crystal  space group  method  remark  result
titanium ruthenium oxide TiRuO₃  R3c  DFT (PBEsol)  -  cell volume (hexagonal axes) 300.2 Å³; number of formula units Z 6
Sr2Au4In5  Immm  r2SCAN meta-GGA  -  unit cell volume 533.9 Å³; number of formula units Z 2
strontium calcium molybdenum oxide SrCaMo₂O₈  I4̄  BEEF-vdW  -  conventional cell volume 350.8 Å³; number of formula units Z 2
titanium zirconium carbide TiZrC  P3m1  DFT-LDA  -  unit cell volume 43.55 Å³; number of atoms in the cell 3; volume per atom 14.52 Å³
Li₃Sc₄Ni₄Zn₃Sb₇  Imm2  HSE06 hybrid DFT  -  unit-cell volume 811.9 Å³; number of formula units Z 2
calcium carbide CaC₂  I4/mmm  r2SCAN+rVV10  -  conventional cell volume 94.08 Å³; number of atoms in the cell 6
chromium iron carbide Cr₃Fe₃C  Fd3̄m  DFT (PBE)  -  unit cell volume 1159 Å³; number of formula units Z 16
Ca4GdO(BO3)3  Cm  BEEF-vdW  -  volume of the unit cell 467.6 Å³; number of formula units Z 2
intermetallic LaPdCu₄  R3m  DFT (PBEsol)  -  unit-cell volume (hexagonal axes, Z = 3) 279.8 Å³
intermetallic Fe₅MnNi₆  Immm  SevenNet-l3i5 (machine-learned potential)  -  unit-cell volume (24 atoms) 269.8 Å³
cobalt iridium silicide CoIr₃Si₄  Pm  MACE-MPA-0 (machine-learned potential)  -  cell volume V 110.3 Å³; number of atoms in the cell 8
Rb3K3Cd6AsP5  P31m  PET-OMat-S (machine-learned potential)  -  cell volume V (Z = 1) 549.0 Å³
C₁₄H₁₇NO₅  P2₁  r2SCAN+rVV10  -  unit cell volume (Z = 2) 655.6 Å³
Nb3Co4Al5  Pm  r2SCAN meta-GGA  -  unit-cell volume 166.1 Å³; number of formula units Z 1
indium gallium antimonide In₃GaSb₄  I4̄2m  PET-OMat-S (machine-learned potential)  -  volume of the unit cell 1114 Å³; number of atoms in the cell 32
Pb₅S₂SeTe₂  I4mm  DFT (PBEsol)  -  unit cell volume 595.7 Å³; number of atoms in the cell 20; volume per atom 29.79 Å³
Ge2Zn3O5  Cm  HSE06 hybrid DFT  doubtful: two programs disagree under PBEsol  unit-cell volume (20 atoms) 282.6 Å³; volume per atom 14.13 Å³
intermetallic BaIrRhGa₅  C2/m  HSE06 hybrid DFT  -  unit-cell volume 647.2 Å³; number of formula units Z 4
chromium iron oxide CrFeO₃  R3c  PET-OMat-S (machine-learned potential)  -  volume of the unit cell (hexagonal axes) 312.7 Å³; number of formula units Z 6; volume per atom 10.42 Å³
SiC  P6₃/mmc  r2SCAN meta-GGA  -  unit cell volume 33.23 Å³; number of formula units Z 2
Cd₂TeS  R3m  r2SCAN+rVV10  -  unit cell volume (hexagonal axes) 354.8 Å³; number of formula units Z 3
iron cobalt nickel boride Fe₄Co₃NiB₄  Amm2  DFT (PBEsol)  -  volume of the unit cell 203.9 Å³; number of formula units Z 2
PdSiS₄  P1̄  r2SCAN+D3(BJ)  -  conventional cell volume (Z = 1) 110.7 Å³
cubic VN  -  MS2  -  cell volume V 69.62 Å³; number of formula units Z 4